First-principles data

As measured, MgGeO3 (ilmenite structure, R-3) has a longitudinal speed of sound of 7.97 km/s (polycrystal) and a transverse speed of sound of 4.21 km/s (polycrystal). MACE-MPA-0 (machine-learned potential) predicts that perovskite magnesium metagermanate (space group Pnma, No. 62) has a VRH shear modulus G of 112.3 GPa, a VRH Young's modulus of 281.1 GPa, a Hill-averaged Poisson ratio of 0.252, a longitudinal wave velocity of the polycrystalline aggregate of 8.185 km s⁻¹, an aggregate shear-wave velocity VS of 4.713 km s⁻¹ and a θD from elastic constants of 735.1 K. PET-OMAD-S (machine-learned potential) gives HfMoN2 (space group Pmma, No. 51) a VRH shear modulus G of 153.0 GPa, a VRH Young's modulus of 389.5 GPa, a Hill-averaged Poisson ratio of 0.273, a longitudinal wave velocity of the polycrystalline aggregate of 6.421 km s⁻¹, an aggregate shear-wave velocity VS of 3.586 km s⁻¹ and a θD from elastic constants of 541.9 K. SevenNet-l3i5+D3(BJ) (machine-learned potential) gives AlGaO2Cl2 (space group Pmm2, No. 25) a VRH shear modulus G of 28.88 GPa, a VRH Young's modulus of 70.71 GPa and a Hill-averaged Poisson ratio of 0.224. PET-OMat-S (machine-learned potential) predicts that Hf6Sn2As (space group P-62m, No. 189) has a VRH shear modulus G of 50.34 GPa, a VRH Young's modulus of 132.0 GPa, a C11 of 184.4 GPa, a C12 of 78.89 GPa, a C13 of 95.92 GPa and a C33 of 140.1 GPa. MACE-MPA-0 (machine-learned potential) gives TaNbCo8Cu2 (space group P-4m2, No. 115) (1/1 SL) a VRH shear modulus G of 84.88 GPa, a VRH Young's modulus of 225.1 GPa, a Hill-averaged Poisson ratio of 0.326, a longitudinal wave velocity of the polycrystalline aggregate of 5.745 km s⁻¹, an aggregate shear-wave velocity VS of 2.918 km s⁻¹ and a θD from elastic constants of 424.0 K. PET-MAD-S 1.6 (machine-learned potential) predicts that FrCsIn2S4 (space group C2, No. 5) has a VRH shear modulus G of 7.24 GPa, a VRH Young's modulus of 18.77 GPa, a highest phonon frequency at q = 0 for the cell used in the calculation of 344.1 cm^-1, a mixing energy relative to FrInS2 and CsInS2 in the C2/c structure of -3.975 meV/atom, a Hill-averaged Poisson ratio of 0.296 and a longitudinal wave velocity of the polycrystalline aggregate of 2.450 km s⁻¹. GGA-PBEsol predicts that Sr2ScSbO6 (space group C2/m) has a VRH shear modulus G of 74.75 GPa, a VRH Young's modulus of 193.0 GPa, a Hill-averaged Poisson ratio of 0.291, a longitudinal wave velocity of the polycrystalline aggregate of 6.714 km s⁻¹, an aggregate shear-wave velocity VS of 3.645 km s⁻¹ and a θD from elastic constants of 515.9 K. rev-vdW-DF2 predicts that Mg2SCl2 (space group R-3m) has a VRH shear modulus G of 18.40 GPa, a VRH Young's modulus of 45.99 GPa, a C11 of 95.86 GPa, a C12 of 23.89 GPa and a C13 of 10.14 GPa. MACE-MPA-0 (machine-learned potential) gives SrMnNiAs2 (space group I-4m2, No. 119) (remark: doubtful: it relaxed to a cell whose proportions differ from the given one's by over 8%) a VRH shear modulus G of 23.07 GPa, a VRH Young's modulus of 60.38 GPa, a C11 of 107.3 GPa, a C12 of 24.83 GPa, a C13 of 45.80 GPa and a C33 of 51.05 GPa. MACE-MPA-0 (machine-learned potential) gives Sr2Sb2O5 (space group C2/m, No. 12) a VRH shear modulus G of 20.77 GPa, a VRH Young's modulus of 52.49 GPa, a Hill-averaged Poisson ratio of 0.263, a longitudinal wave velocity of the polycrystalline aggregate of 3.606 km s⁻¹, an aggregate shear-wave velocity VS of 2.044 km s⁻¹ and a θD from elastic constants of 255.8 K. PET-OMAD-S+D3(BJ) (machine-learned potential) predicts that CsYCdCl6 (space group P312) has a VRH shear modulus G of 6.06 GPa, a VRH Young's modulus of 16.09 GPa, a C11 of 34.92 GPa, a C12 of 19.55 GPa, a C13 of 12.57 GPa and a C33 of 11.99 GPa. PET-MAD-S 1.6 (machine-learned potential) predicts that CuBGeS4 (space group I-4, No. 82) has a VRH shear modulus G of 34.50 GPa, a VRH Young's modulus of 87.91 GPa, a C11 of 95.49 GPa, a C12 of 34.33 GPa, a C13 of 58.74 GPa and a C33 of 96.50 GPa.